First-principles data

Q: What does r2SCAN give for monoclinic Ag2 Ba4 Ir1 (C2/m)?
A: The CIELAB lightness is 73, the CIELAB a* is 2, the CIELAB yellow-blue coordinate b* is 0.00 and the CIELAB chroma is 2.

Task: estimate the r2SCAN+rVV10 with HSE06 band edges result for a PbSe(111) [Fm-3m]/SrGeO3(10-1) [C2/c] junction.
Answer: valence-band edge of PbSe above that of SrGeO3 3.76 eV

Q: What does r2SCAN give for triclinic Ag1 S6 Sb3 (P-1) (cell parameters taken from AgBi3S6) (remark: without LO-TO splitting)?
A: The ω_max(Γ) is 307 cm^-1.

Task: estimate the r2SCAN result for tetragonal Pd1 Si1 Ti4 (P4/mcc).
Answer: plasma energy 1.89 eV, root-mean-square Fermi velocity 1.91 ×10⁵ m/s, ρ_0 × λ 28.7 ×10⁻¹⁶ Ω m², lowest free-carrier plasma energy 1.73 eV, maximum plasma energy ħω_p 2.17 eV and ρλ product along the best axis 23.2 ×10⁻¹⁶ Ω m²

Q: What does r2SCAN give for filled skutterudite NdOs4Sb12?
A: The stiffness coefficient c11 is 223 GPa, the stiffness coefficient c12 is 53.5 GPa and the stiffness coefficient c44 is 47.8 GPa.

Task: estimate the r2SCAN result for full-Heusler Fe2TaAl (Fm-3m).
Answer: DOS effective mass m_d* of the conduction band 6.4 m_e, N_c at 300 K 4.1e+20 per cm³, energy difference between the first and second conduction bands 0.00 eV, hole mass 0.86 m_e, hole density-of-states effective mass 1.6 m_e and hole effective density of states (Nv) at 300 K 5.3e+19 per cm³

Task: estimate the r2SCAN result for orthorhombic Au3 Pd5 (Cmmm).
Answer: ρ_calc 14.69 g/cm^3, energy relative to competing phases 10 meV/atom, cohesive energy E_c 3.92 eV atom⁻¹ and DOS at E_F 1.01 per eV per atom

Task: estimate the rev-vdW-DF2 result for rhombohedral Ga1 S1 (R3m).
Answer: sliding energy barrier 1.22 meV/Å^2 and barrier height for layer gliding (at the higher-barrier gap where there are two) 1.22 meV/Å^2

Q: What does HSE06 with spin–orbit coupling give for the interface of In0.4375Al0.5625P with GaAs, pseudomorphic on GaAs(110)?
A: The valence-band edge of In0.4375Al0.5625P above that of GaAs is -0.797 eV, the computed energy gap of In0.4375Al0.5625P is 2.196 eV and the computed energy gap of GaAs is 1.304 eV.

Q: What does SOGGA give for rhombohedral Ni3 Pt1 S6 (R-3) (ordered, space group R-3, 12% unlike pairs)?
A: The DOS within ~0.4 eV of E_F is 0.578 states/eV per atom.

Q: What does r2SCAN with HSE06 band edges give for F_i in orthorhombic B1 Cs1 F4 (Pnma) (in the growth limit that most favours this defect)?
A: The defect formation energy of the +1 charge state for E_F at the valence band edge is 0.77 eV, the defect formation energy of the 0 charge state for E_F at the valence band edge is 1.62 eV and the defect formation energy of the -1 charge state for E_F at the valence band edge is 5.32 eV.

Q: What does MS2 give for tetragonal ordered RbMg0.5Cd0.5As (P-4m2) (remark: doubtful: it includes the strain energy of another functional's geometry)?
A: The formation enthalpy is -0.6 eV atom⁻¹.